Calculated properties

Calculations on amorphous 80.2SiO2–19.8Li2O (mol%) with r²SCAN+rVV10 (remark: a learned potential made the glass) yield a harmonic heat capacity (500 K) of 1.11 J/(g K) and a harmonic heat capacity (600 K) of 1.18 J/(g K).
With r²SCAN+rVV10, we obtain for amorphous 53.8In2O3–46.2SiO2 (mol%) (remark: a learned potential made the glass) a harmonic heat capacity (500 K) of 0.498 J/(g K) and a harmonic heat capacity (600 K) of 0.518 J/(g K).
Calculations on a-Sb36Ge8Te56 with r²SCAN+rVV10 (remark: a learned potential made the glass) yield a harmonic heat capacity (500 K) of 0.204 J/(g K) and a harmonic heat capacity (600 K) of 0.205 J/(g K).
With r²SCAN+rVV10, we obtain for amorphous 82.4ZnO–7In2O3–10.7SiO2 (mol%) (remark: a learned potential made the glass) a harmonic heat capacity (500 K) of 0.560 J/(g K) and a harmonic heat capacity (600 K) of 0.578 J/(g K).